{"compound": "LiCu", "space_group": "R-3m", "method": "vdW-DF-cx", "unit cell volume (hexagonal axes, 6 atoms) [Å³]": 74.21}
{"compound": "cubic HfPo", "space_group": "Fm-3m", "method": "r2SCAN", "unit cell volume (Z = 4) [Å³]": 216.7}